DFT results

r2SCAN meta-GGA gives CuHf3Zn2 [#123] an elastic modulus c11 of 158 GPa, an elastic modulus c12 of 108 GPa, an elastic modulus c13 of 112 GPa, an elastic modulus c33 of 162 GPa, an elastic modulus c44 of 73.5 GPa and an elastic modulus c66 of 69.2 GPa.

HSE06 hybrid DFT gives Al5Co4Ta (110) [#123] (8.0 Å thick) a computed energy band gap of 0.00 eV.

r2SCAN meta-GGA gives Ba8Ca2Sr [#12] (remark: metallic, and in good metals electrons carry most of the heat) a Pugh ratio (K/G) of 1.82, a longitudinal speed of sound of 2.33 km s⁻¹, a transverse elastic wave velocity vt of 1.31 km s⁻¹, an average acoustic velocity of 1.46 km s⁻¹, a Debye temperature TD of 110 K and a glass limit of κ_lat of 0.18 W/m-K.

r2SCAN meta-GGA gives CoGd2Si2 [#12] an elastic modulus c11 of 150 GPa, an elastic modulus c12 of 71.7 GPa, an elastic modulus c13 of 46.9 GPa, an elastic modulus c22 of 177 GPa, an elastic modulus c23 of 33.5 GPa and an elastic modulus c33 of 160 GPa.

r²SCAN+rVV10 shifted to the HSE06 gap predicts that Cs2PbCl4 [I4/mmm] has a n(E ⊥ c) at 589 nm of 1.87 and a refractive index for 589 nm light polarised parallel to the c-axis of 1.80.

r2SCAN meta-GGA gives AlMo7 [#65] an atomic volume of 15.5 Å^3/atom.

r2SCAN meta-GGA gives AgHfO(PO4) [C2/c] (at 300 K) a lattice component of thermal conductivity (κl) of 1.5 W/m-K, a phonon thermal conductivity of the isotopically pure crystal of 1.5 W/m-K, a phonon thermal conductivity κph in grains of size 100 nm of 1.4 W/m-K, a lattice contribution to the thermal diffusivity of 0.67 mm²/s and an isochoric volumetric heat capacity of 2.26 MJ/(m³ K).

r2SCAN meta-GGA predicts that double perovskite LuO6ReSr2 has a magnitude of the Re spin magnetic moment with spin-orbit coupling of 0.84 μB.

HSE06+SOC predicts that positive charge carriers (holes) in Ba(OH)2·H2O [#26] has a Seebeck coefficient α for a doping density of 1e+18/cm³ at 600 K of 832 uV/K, a Seebeck coefficient α for a doping density of 1e+19/cm³ at 600 K of 634 uV/K, a Seebeck coefficient α for a doping density of 1e+20/cm³ at 600 K of 436 uV/K and a Seebeck coefficient α for a doping density of 1e+21/cm³ at 600 K of 244 uV/K.

r2SCAN meta-GGA gives P_O in scheelite-type calcium molybdate [#88] (on 1 of 16 sublattice sites) a computed electronic gap between occupied and empty levels of 0.871 eV.

HISS gives Cu2K2S4Th [#12] (at 1.5 GPa) a lowest ω_opt(Γ) (< 0 if imaginary) of 76.04 cm^-1.

r²SCAN+rVV10 predicts that Fd-3m Si(100) on Pnnm RuP2(101) has an ideal work of separation (W_sep) of 2.66 J/m2, a minimum interfacial distance of 2.19 Å and a potential step due to the interface dipole of -0.105 eV.